Computed values

Na2TiO3 (space group C2/c)
functional: DFT-r2SCAN
bulk over shear modulus: 2.15
longitudinal sound speed: 6.49 km/s
transverse sound speed: 3.48 km/s
mean sound speed: 3.89 km/s
Debye temperature: 489 K
minimum lattice thermal conductivity: 1.3 W/(m K)

Na3ReO4(OH)2 (space group P21/m)
functional: DFT-r2SCAN
mean Bader charge (Na): 0.89 e
mean Bader charge (Re): 3.06 e
mean Bader charge (O): -1.15 e
mean Bader charge (H): 0.57 e